## KAgMnO2 (space group Ama2)
PBE+U results
magnetic moment per formula unit: 0.00 μB

## Zr2Te3 (space group R-3)
DFT (r2SCAN) results
net magnetic moment: 0.00 μB per formula unit